Task: estimate the r2SCAN meta-GGA result for KBa2ReN4 in P21.
Answer: Re quadrupolar coupling magnitude 521 MHz and highest nuclear quadrupole resonance frequency of rhenium 150 MHz

Q: What does r2SCAN+rVV10 give for Sr(OH)I·4H<sub>2</sub>O in P-1?
A: The I quadrupolar coupling magnitude is 108 MHz and the highest nuclear quadrupole resonance frequency of iodine is 28.9 MHz.

Q: What does r2SCAN meta-GGA give for PdSbZr<sub>2</sub> in P2<sub>1</sub>/m?
A: The Sb quadrupolar coupling magnitude is 54.5 MHz and the highest nuclear quadrupole resonance frequency of antimony is 15.3 MHz.

Q: What does r2SCAN meta-GGA give for HfSSb in C2/m?
A: The Sb quadrupolar coupling magnitude is 324 MHz, the highest nuclear quadrupole resonance frequency of antimony is 89.6 MHz, the EFG tensor eigenvalue V<sub>zz</sub> for S is 1.94 ×10²¹ V/m², the electric field gradient asymmetry η at the sulfur nucleus is 0.36, the S quadrupolar coupling magnitude is 3.26 MHz and the highest nuclear quadrupole resonance frequency of sulfur is 1.67 MHz.

Q: What does r2SCAN meta-GGA give for TiNbNiAu in P4mm?
A: The Nb quadrupolar coupling magnitude is 44.9 MHz, the highest nuclear quadrupole resonance frequency of niobium is 7.48 MHz, the EFG tensor eigenvalue V<sub>zz</sub> for Ni is -3.91 ×10²¹ V/m², the electric field gradient asymmetry η at the nickel nucleus is 0.00, the Ni quadrupolar coupling magnitude is 15.3 MHz and the highest nuclear quadrupole resonance frequency of nickel is 7.65 MHz.

Task: estimate the r2SCAN+rVV10 result for AuRb<sub>2</sub>S<sub>4</sub>Ta in Fddd.
Answer: Ta quadrupolar coupling magnitude 388 MHz, highest nuclear quadrupole resonance frequency of tantalum 77.8 MHz, EFG tensor eigenvalue V<sub>zz</sub> for S 7.81 ×10²¹ V/m², electric field gradient asymmetry η at the sulfur nucleus 0.36, S quadrupolar coupling magnitude 13.1 MHz and highest nuclear quadrupole resonance frequency of sulfur 6.69 MHz

Task: estimate the r2SCAN meta-GGA result for Fe<sub>9</sub>Mo<sub>2</sub>Nb in R-3m.
Answer: Mo quadrupolar coupling magnitude 1.87 MHz and highest nuclear quadrupole resonance frequency of molybdenum 0.561 MHz

Task: estimate the r2SCAN meta-GGA result for MgInAl2 in P4mm.
Answer: In quadrupolar coupling magnitude 24.4 MHz and highest nuclear quadrupole resonance frequency of indium 4.07 MHz

Q: What does r2SCAN+rVV10 give for Rb2NaScBi2 in Ibam?
A: The Na quadrupolar coupling magnitude is 1.91 MHz, the highest nuclear quadrupole resonance frequency of sodium is 1.07 MHz, the EFG tensor eigenvalue V<sub>zz</sub> for Sc is -1.88 ×10²¹ V/m², the electric field gradient asymmetry η at the scandium nucleus is 0.26, the Sc quadrupolar coupling magnitude is 10.0 MHz and the highest nuclear quadrupole resonance frequency of scandium is 2.13 MHz.

Task: estimate the r2SCAN meta-GGA result for AlIn<sub>3</sub>Pd<sub>4</sub> in R3.
Answer: Al quadrupolar coupling magnitude 9.19 MHz and highest nuclear quadrupole resonance frequency of aluminum 2.76 MHz

Q: What does r2SCAN+rVV10 give for Ba5GeBi2 in Pnma?
A: The Bi quadrupolar coupling magnitude is 106 MHz and the highest nuclear quadrupole resonance frequency of bismuth is 16.6 MHz.

Q: What does r2SCAN meta-GGA give for CrLaN<sub>2</sub> in Cmce?
A: The Cr quadrupolar coupling magnitude is 18.5 MHz and the highest nuclear quadrupole resonance frequency of chromium is 9.32 MHz.

Q: What does r2SCAN meta-GGA give for AlFe<sub>3</sub>Mn in P2<sub>1</sub>/c?
A: The Al quadrupolar coupling magnitude is 3.26 MHz and the highest nuclear quadrupole resonance frequency of aluminum is 0.946 MHz.

Q: What does r2SCAN meta-GGA give for strontium metavanadate in C2/m?
A: The V quadrupolar coupling magnitude is 5.36 MHz and the highest nuclear quadrupole resonance frequency of vanadium is 1.14 MHz.

Task: estimate the r2SCAN+rVV10 result for Bi<sub>3</sub>Sb<sub>3</sub>Sr<sub>10</sub> in P-62m.
Answer: Sb quadrupolar coupling magnitude 69.3 MHz and highest nuclear quadrupole resonance frequency of antimony 18.9 MHz

Q: What does r2SCAN+U give for BNa<sub>2</sub>O<sub>5</sub>U in Cmcm?
A: The B quadrupolar coupling magnitude is 2.47 MHz and the highest nuclear quadrupole resonance frequency of boron is 1.23 MHz.